AuGeAs [P3m1, No. 156]
functional: r²SCAN
V/N: 19.2 Å3/atom

tetragonal bismuth titanate
functional: r2SCAN with spin–orbit coupling
Seebeck tensor component S_aa at 900 K without doping: -261 μV K⁻¹
Seebeck coefficient S_c of the undoped material at 900 K: -926 μV K⁻¹

PdAu8Al6 [R-3]
functional: r²SCAN
real dielectric function ε_1(633 nm): -14
imaginary permittivity ε″ at 633 nm: 27

Ca3SiO4Cl2 [P21/c]
functional: r²SCAN
highest longitudinal-optic (LO) polar mode frequency: 1012 cm⁻¹

B4PAsSb2 [R3m, No. 160], uniaxial [11-20] strain of +1%
functional: GGA-PBEsol
calculated band gap: 0.34 eV

LaAsSe [I4/mmm, No. 139]
functional: r2SCAN+rVV10
ε″ (interband, 0.5 eV): 2.6
ε″ (interband, 0.75 eV): 12
ε″ (interband, 1 eV): 7.3
ε″ (interband, 1.25 eV): 5.1
ε″ (interband, 1.5 eV): 4.1
ε″ (interband, 2 eV): 3.2

wurtzite beryllium oxide [P63mc, No. 186], substitutional lithium on the beryllium site
functional: r²SCAN
(+/0) donor level above the valence band: -0.18 eV
acceptor ionization energy (0/−): 0.36 eV

NbMoW5 [Cm, No. 8], +3% (001) biaxial strain
functional: LDA
density of states within about 0.2 eV of the Fermi energy: 0.436 states/eV per atom

β-GaAlO3, substitutional magnesium on the gallium site
functional: DD-RSH-CAM
remark: further charges may be stable
acceptor ionization energy (0/−): 2.40 eV
(0/−) acceptor level below the conduction band: 4.61 eV

Sc4Pd3Au [R-3m, No. 166]
functional: r²SCAN
remark: metallic, and in good metals electrons carry most of the heat
Pugh's ductility index (B/G): 3.12
longitudinal speed of sound: 4.64 km s⁻¹
transverse acoustic velocity: 2.20 km s⁻¹
average sound velocity: 2.48 km s⁻¹
characteristic Debye temperature Θ: 280 K
κ_min: 0.73 W/(m K)

ordered Hf0.5Zr0.5ZnCuAl [P-4m2, No. 115]
functional: PET-OMAD-S (machine-learned potential)
remark: without LO-TO splitting
highest-frequency Γ mode without LO–TO splitting: 272 cm⁻¹

post-aragonite CaCO3 [Pmmn], at 6 GPa
functional: LDA
remark: doubtful
hole effective mass (harmonic mean over directions): 1.323 m_0